Computed values

[r2SCAN] Bi2SnZr6 in P-62m, no. 189: distance to the convex hull = 9 meV/atom, E_coh per atom = 5.12 eV/atom, DOS at EF = 0.27 per eV per atom, unrenormalised electronic heat capacity coefficient = 5.67 mJ/(mol K²), ρ = 8.43 g/cm³, ΔHf (incl. SOC) = -0.437 eV/atom
[r2SCAN] Ga5In7 in Pmm2, no. 25: E_coh per atom = 2.50 eV/atom, DOS at EF = 0.42 per eV per atom, unrenormalised electronic heat capacity coefficient = 11.9 mJ/(mol K²), ρ = 6.97 g/cm³
[r2SCAN] AlMg3 in P6_3/mmc, no. 194: distance to the convex hull = 19 meV/atom, E_coh per atom = 2.17 eV/atom, DOS at EF = 0.47 per eV per atom, unrenormalised electronic heat capacity coefficient = 4.44 mJ/(mol K²), ρ = 2.01 g/cm³
[PBEsol+DMFT] Ta4Ti3 in P6/mmm, no. 191: Sommerfeld coefficient = 31.955 mJ/(mol K²)
[r2SCAN] Ba4O10Sn3 in I4/mmm, no. 139: Cv (T = 50 K) = 76 J/(mol K), Cv (T = 100 K) = 187 J/(mol K), Cv (T = 200 K) = 303 J/(mol K), Cv (T = 298 K) = 355 J/(mol K), Cv (T = 600 K) = 403 J/(mol K), Cv (T = 1000 K) = 416 J/(mol K)
[PBEsol+DMFT] BaAg2VS4 in I222, (010) surface, 3.5 Å film: Sommerfeld coefficient = 22.824 mJ/(mol K²)
[r2SCAN] AuSeY2 in Cmcm, no. 63: distance to the convex hull = 4 meV/atom, E_coh per atom = 5.05 eV/atom, DOS at EF = 0.47 per eV per atom, unrenormalised electronic heat capacity coefficient = 4.44 mJ/(mol K²), ρ = 7.80 g/cm³, ΔHf (incl. SOC) = -1.525 eV/atom
[r2SCAN] Ga4Pu in Imma, no. 74: distance to the convex hull = 19 meV/atom, E_coh per atom = 3.30 eV/atom, DOS at EF = 0.47 per eV per atom, unrenormalised electronic heat capacity coefficient = 5.55 mJ/(mol K²), ρ = 9.21 g/cm³, ΔHf (incl. SOC) = -0.376 eV/atom
[r2SCAN] α-NaO3V: phonon entropy Sph(50 K) = 10.0 J/(mol K), phonon entropy Sph(100 K) = 32.5 J/(mol K), phonon entropy Sph(200 K) = 76.0 J/(mol K), phonon entropy Sph(298 K) = 110.5 J/(mol K), phonon entropy Sph(600 K) = 183.5 J/(mol K), phonon entropy Sph(1000 K) = 243.5 J/(mol K) [measured: standard entropy 113.9 J/(mol K) (298 K)]
[r2SCAN+rVV10] BiNiTi in Pmma, no. 51: distance to the convex hull = 55 meV/atom, E_coh per atom = 4.41 eV/atom, DOS at EF = 0.57 per eV per atom, unrenormalised electronic heat capacity coefficient = 4.05 mJ/(mol K²), ρ = 8.75 g/cm³, ΔHf (incl. SOC) = -0.267 eV/atom
[r2SCAN] La2O4Sr in Fd-3m, no. 227: phonon entropy Sph(50 K) = 17.5 J/(mol K), phonon entropy Sph(100 K) = 56.0 J/(mol K), phonon entropy Sph(200 K) = 131.6 J/(mol K), phonon entropy Sph(298 K) = 189.0 J/(mol K), phonon entropy Sph(600 K) = 302.4 J/(mol K), phonon entropy Sph(1000 K) = 389.9 J/(mol K)
[a learned potential, harmonic, at constant volume, without any electrons' part, on a structure that the potential relaxed and DFT didn't] Bi3Ge6MoO18 in P3, no. 143: constant-volume heat capacity CV at 298 K (MLIP, harmonic approximation) = 515 J/(mol K)
[PBEsol+DMFT] NiSeY in Amm2, no. 38: Sommerfeld coefficient = 5.052 mJ/(mol K²)
[r2SCAN] Al12Rh4Sr3 in P6_3/mmc, no. 194: distance to the convex hull = 0.0 meV/atom, E_coh per atom = 4.39 eV/atom, DOS at EF = 0.27 per eV per atom, unrenormalised electronic heat capacity coefficient = 12.2 mJ/(mol K²), ρ = 4.95 g/cm³
[r2SCAN] α-NaO5PTi: phonon entropy Sph(50 K) = 7.2 J/(mol K), phonon entropy Sph(100 K) = 30.4 J/(mol K), phonon entropy Sph(200 K) = 84.8 J/(mol K), phonon entropy Sph(298 K) = 133.6 J/(mol K), phonon entropy Sph(600 K) = 244.0 J/(mol K), phonon entropy Sph(1000 K) = 338.4 J/(mol K)
[r2SCAN] Ba2GaPd3 in Cmcm, no. 63: distance to the convex hull = 83 meV/atom, E_coh per atom = 3.80 eV/atom, DOS at EF = 0.36 per eV per atom, unrenormalised electronic heat capacity coefficient = 5.04 mJ/(mol K²), ρ = 6.99 g/cm³
[r2SCAN] Ca2O6SbSr in R-3, no. 148: distance to the convex hull = 140 meV/atom, E_coh per atom = 5.00 eV/atom, DOS at EF = 0.61 per eV per atom, unrenormalised electronic heat capacity coefficient = 14.4 mJ/(mol K²), ρ = 4.34 g/cm³, ΔHf (incl. SOC) = -2.440 eV/atom
[PBEsol+DMFT] C3Nb3Ta in Cmcm, no. 63: Sommerfeld coefficient = 7.903 mJ/(mol K²)
[r2SCAN] FeMnPd4 in Cmmm, no. 65: distance to the convex hull = 39 meV/atom, E_coh per atom = 4.32 eV/atom, DOS at EF = 0.48 per eV per atom, unrenormalised electronic heat capacity coefficient = 6.72 mJ/(mol K²), ρ = 10.24 g/cm³
[r2SCAN] YNiZn in Pnma: distance to the convex hull = 0.0 meV/atom, E_coh per atom = 3.85 eV/atom, DOS at EF = 0.54 per eV per atom, unrenormalised electronic heat capacity coefficient = 3.81 mJ/(mol K²), ρ = 6.72 g/cm³
[r2SCAN+rVV10] Hf5P2Te4 in R-3m, no. 166: distance to the convex hull = 45 meV/atom, E_coh per atom = 5.68 eV/atom, DOS at EF = 0.24 per eV per atom, unrenormalised electronic heat capacity coefficient = 6.3 mJ/(mol K²), ρ = 9.67 g/cm³, ΔHf (incl. SOC) = -1.081 eV/atom
[r2SCAN] AsNiTe in P2_1/c, no. 14: distance to the convex hull = 47 meV/atom, E_coh per atom = 3.47 eV/atom, DOS at EF = 0.57 per eV per atom, unrenormalised electronic heat capacity coefficient = 4.02 mJ/(mol K²), ρ = 7.43 g/cm³, ΔHf (incl. SOC) = -0.201 eV/atom
[r2SCAN] Mo3W2 in I4/mmm, no. 139: distance to the convex hull = 4 meV/atom, E_coh per atom = 6.57 eV/atom, DOS at EF = 0.50 per eV per atom, unrenormalised electronic heat capacity coefficient = 5.85 mJ/(mol K²), ρ = 13.83 g/cm³, ΔHf (incl. SOC) = 0.005 eV/atom
[r2SCAN] Ag5AsS5 in C2/m, no. 12: distance to the convex hull = 96 meV/atom, E_coh per atom = 2.96 eV/atom, DOS at EF = 0.38 per eV per atom, unrenormalised electronic heat capacity coefficient = 9.8 mJ/(mol K²), ρ = 6.07 g/cm³